Within DFT-r2SCAN, Mn2AlC (space group R3m) is found to have an average interband ε₂ between 800 and 2500 nm of 29. Within r2SCAN+U, Ca2CoIrO6 (space group P21/c) is found to have an electron m* at 17° relative to the c axis of 6.7 m_0, an electron effective mass along the b axis of 12 m_0 and an effective electron mass at 17° to the a* axis of 15 m_0.